First-principles data

Crystal & Symmetry & Case & Theory & Remark & Result \\
\hline
BaPdTeO6 & P312 & interstitial Te & r2SCAN with HSE06 band edges & further charges may be stable & number of unpaired electrons (q = +4) 0.00; number of unpaired electrons (q = +3) 1; number of unpaired electrons (q = +2) 0.00; number of unpaired electrons (q = +1) 1; number of unpaired electrons (q = 0) 0.00 \\
BiHg4S2Cl5 & P21 & - & r2SCAN+rVV10 & - & electron effective mass 0.56 m0 \\
ordered BeSe$_{0.5}$S$_{0.5}$ & P$\bar{4}$m2 & for T = 300 K & r²SCAN & - & phonon thermal conductivity along the a axis 86 W/(m·K); b-axis lattice thermal conductivity 86 W/(m·K); lattice thermal conductivity along the c axis 62 W/(m·K) \\
NaZnBr$_3$ & R$\bar{3}$ & - & HSE06 & - & position of the strongest Raman peak above 50 cm⁻¹ (HSE06) 159 cm⁻¹; dS/dΩ of the strongest Raman line with ω > 50 cm⁻¹ (HSE06) 68.5 10⁻⁹ per cm and steradian; sum of HSE06 scattering efficiencies of all Raman peaks above 50 cm⁻¹ excluding longitudinal optical phonons 173.8 10⁻⁹ per cm and steradian; fraction of the total integrated Raman intensity in the strongest peak (HSE06) 39 %; highest zone-centre vibrational wavenumber from HSE06, excluding the LO shift 174 cm⁻¹ \\
BaSi6ON8 & Imm2 & - & r²SCAN & - & energy above the hull (EAH) 0.0 meV per atom; energy of cohesion 5.99 eV per atom; ρ$_{calc}$ 3.77 g/cm3 \\
Co$_2$ZrGe & Fm$\bar{3}$m & - & r²SCAN & - & magnetic moment at the Co site 1.21 Bohr magnetons; magnetic moment at the Zr site -0.15 Bohr magnetons; magnetic moment at the Ge site 0.04 Bohr magnetons \\
BrF3 & Cmc21 & - & r2SCAN + SOC & - & SOC-induced valence-band spin splitting 0.00 meV; valence-band linear Rashba/Dresselhaus spin-splitting coefficient 0.06 eV Å; magnitude of the conduction-band spin splitting 51 meV; k-linear conduction-band spin-splitting coefficient 0.36 eV Å \\
Ba$_4$Tl$_3$InBi$_2$As$_2$ & Cm & - & MACE-MPA-0+D3(BJ) (machine-learned potential) & - & E$_{form}$ -0.61 eV per atom \\
CuPtO$_2$ & Pmmm & - & r2SCAN+U & - & electronic density of states at the Fermi level N(E$_F$) 0.33 per eV per atom \\
La$_2$Rh$_4$PtAs$_3$ & P$\bar{4}$m2 & - & r²SCAN & - & mean atomic volume 18.6 A^3/atom \\
3R-molybdenum disulphide & R3m & under uniaxial strain of +1.5% in the [11$\bar{2}$0] direction & HSE06+D3(BJ) & - & computed min. direct gap 2.118 eV \\
KSi$_2$P$_3$ & C2/c & interstitial P (P$_\text{i}$) & r2SCAN with HSE06 band edges & - & number of unpaired electrons (q = +1) 0.00; number of unpaired electrons (q = 0) 1; number of unpaired electrons (q = -1) 0.00 \\